Simulation summary

| Compound | Space group | Functional | Result |
|---|---|---|---|
| Al5In2Sb4As3 | R3m, #160 | optB88-vdW | volume of the conventional unit cell (hexagonal axes) 1223 Å³; number of atoms in the cell 42 |
| SnZrCa2N4 | R-3m, #166 | r2SCAN+rVV10 | conventional cell volume (hexagonal axes) 313.7 Å³; number of formula units Z 3; volume per atom 13.07 Å³ |